Simulation summary

With HSE06 hybrid DFT, we obtain for RuKO$_4$ in I4$_1$/a (remark: other calculations of this phase find no net moment) a magnetic moment of 1.00 μB per formula unit.
Calculations on SnPbAg$_4$Te$_4$ in P4mm with HSEsol yield a magnetic moment of 0.00 μB per formula unit.
Calculations on olivine-type Mg$_2$SiSe$_4$ with r²SCAN+rVV10 yield a magnetic moment of 0.00 μB per formula unit.
With DFT (PBEsol), we obtain for In3B4 in P-3m1 a magnetic moment of 0.00 μB per formula unit.
With r2SCAN meta-GGA, we obtain for Ru$_2$TiSr$_6$O$_{12}$ in C2/m a magnetic moment of 0.00 μB per formula unit.
With r²SCAN+rVV10, we obtain for OsMg$_2$H$_4$ in Cmcm a magnetic moment of 0.00 μB per formula unit.
Calculations on Y6NpO12 in R-3 with r2SCAN meta-GGA yield a magnetic moment of 1.00 μB per formula unit.
Calculations on SrDy2O4 in Fd-3m with r2SCAN meta-GGA (remark: 4f moments left out) yield a magnetic moment of 0.00 μB per formula unit.
With r2SCAN meta-GGA, we obtain for Zn$_2$CuSrF$_8$ in Cmmm a magnetic moment of 1.00 μB per formula unit.
With PBE+U, we obtain for Gd$_3$GeSi in Cmmm (remark: another spin order may be lower) a magnetic moment of 23.26 μB per formula unit.
With DFT (PBEsol), we obtain for IrCo$_5$V$_2$Ti$_4$ in Cm (remark: another spin order may be lower) a magnetic moment of 7.22 μB per formula unit.
Calculations on BiGaGe7O18 in P42nm with r2SCAN meta-GGA yield a magnetic moment of 0.00 μB per formula unit.
With r2SCAN meta-GGA, we obtain for Zr$_2$Ca$_2$BaO$_7$ in Cmc2$_1$ a magnetic moment of 0.00 μB per formula unit.
Calculations on ZnNi$_2$Ti$_3$ in P4/mmm with r2SCAN meta-GGA yield a magnetic moment of 0.00 μB per formula unit.
With r2SCAN meta-GGA, we obtain for GdK$_3$F$_6$ in P2$_1$/c (remark: the magnetic order is undecided) a magnetic moment of 7.0 μB per formula unit.
With r2SCAN meta-GGA, we obtain for MoPO5 in P4/n a magnetic moment of 1.00 μB per formula unit.
With r²SCAN+rVV10, we obtain for Ga$_3$Ru$_4$Ta in I4/mmm a magnetic moment of 0.00 μB per formula unit.
Calculations on Pd$_7$Fe$_5$ in C2/m with r²SCAN+rVV10 yield a magnetic moment of 17.72 μB per formula unit.
Calculations on Fe$_3$MnS$_4$ in P-42m with DFT (PBEsol) (remark: another spin order may be lower) yield a magnetic moment of 1.03 μB per formula unit.
Calculations on EuFe2Ni3P3 in Cmcm with PBE+U (remark: another spin order may be lower) yield a magnetic moment of 6.86 μB per formula unit.
With DFT (PBEsol), we obtain for Co$_7$Mo$_3$W$_2$Ti in R3m (remark: another spin order may be lower) a magnetic moment of 1.26 μB per formula unit.
With r2SCAN meta-GGA, we obtain for BiBaCs in Pnma a magnetic moment of 0.00 μB per formula unit.
Calculations on IrZnTe in F-43m with r²SCAN+rVV10 yield a magnetic moment of 0.00 μB per formula unit.
Calculations on MnMo$_3$ in Pm-3n with r2SCAN meta-GGA yield a magnetic moment of 0.00 μB per formula unit.